DFT results

| crystal | symmetry | case | theory | surface formation energy [J m⁻²] |
|---|---|---|---|---|
| CaPt3Si (calcium platinum silicide) | #107 | (100) facet, 6.0 Å thin film | DFT (PBEsol) | 1.54 |
| BiO2 (bismuth oxide) | #15 | (100) facet, terminated by half a plane of Bi, with O beneath | DFT (r2SCAN) | 0.67 |